CoNiAl2 (P4/mmm, tetragonal) was studied in AM05, where its net moment equals 0.47 μB/formula unit.
rock-salt ThC (Fm-3m) was studied in r2SCAN+rVV10, where its net moment equals 0.00 μB/formula unit.
Within PBEsol+SOC, TaRu2Fe (Fm-3m, cubic) is found to have a net moment of 4.56 μB/formula unit.
Within HSE12s, Pt3Mn4 (R3, rhombohedral) (remark: not the ground state) is found to have a net moment of 18.74 μB/formula unit.